First-principles data

r2SCAN+rVV10 run on C2H3CuN4S (space group P21/c) finished: calculated monolayer band gap = 2.20 eV, calculated smallest direct gap of the isolated layer = 2.22 eV
r2SCAN meta-GGA run on Na2PdSe2 (space group Cmc21) finished: highest LO frequency of the IR-active modes = 249 cm-1
r2SCAN+rVV10 run on LiSrBi (space group Pnma), T/K = 600 finished: phononic part of the thermal conductivity = 1.2 W/mK, lattice thermal conductivity κl in the absence of isotopic disorder = 1.2 W/mK, κph with boundary scattering for 100 nm grains = 1.0 W/mK, phonon thermal diffusivity = 0.83 mm²/s, isochoric heat capacity per unit volume = 1.43 MJ/(m³ K), heat-capacity-weighted relative anharmonic linewidth (% of phonon frequency) = 5.5
r2SCAN+rVV10 run on BaSr2SnS4 (space group Imma) finished: K0 = 54 GPa
r2SCAN+rVV10 run on LaInO3(100) (Pnma) with a ThNi2(10-10) (P6/mmm) overlayer (remark: this method failed a lab check: work of separation) finished: interfacial work of separation = 2.70 J/m^2
r2SCAN+rVV10 run on zinc-blende GeC (space group F-43m) finished: density = 5.93 g/cm3, cohesive energy = 5.55 eV/atom
r2SCAN meta-GGA run on CaCu2Ga5 (space group Immm) finished: main component Vzz of the EFG tensor at Ca = 1.45 ×10²¹ V/m², EFG asymmetry (Ca) = 0.32, magnitude of e²qQ/h at the Ca site = 1.43 MHz, highest Ca NQR frequency = 0.303 MHz, main component Vzz of the EFG tensor at Cu = 1.36 ×10²¹ V/m², EFG asymmetry (Cu) = 0.48
diffusion Monte Carlo on cohesion (with LDA's fixed nodes, against r2SCAN) run on Sr2TeCl2 (space group P-3m1) finished: DMC correction to E_coh = 0.02 eV/atom
r2SCAN meta-GGA run on Ag3SiS4 (space group I-42m) finished: maximum ρλ over the transport axes = 36.2 ×10⁻¹⁶ Ω m²
r2SCAN meta-GGA run on Pd2Cl5F3 (space group Cm), -3.6% biaxial strain parallel to (001) finished: lowest optical-branch frequency at the BZ center (negative for an imaginary mode) = 49.84 cm-1
r2SCAN meta-GGA run on ScIn2AlO6 (space group R3), at 300 K finished: median MFP of heat-carrying phonons = 110 nm, median group velocity vg of the heat carriers = 3.7 km/s, median phonon lifetime (heat-carrying modes) = 23 ps
DFT (PBEsol) run on Y3Ni3Ga8 (space group Cm), (100) surface, no spin finished: specific surface energy = 1.32 J/m^2